With SG4, we obtain for SbAl3P4 [No. 156] a volume of the conventional unit cell (8 atoms) of 178.7 Å³.

With r2SCAN meta-GGA, we obtain for ordered CaSn0.5Ge0.5Te2 [No. 36] a unit cell volume of 1029 Å³ and a number of atoms in the cell of 32.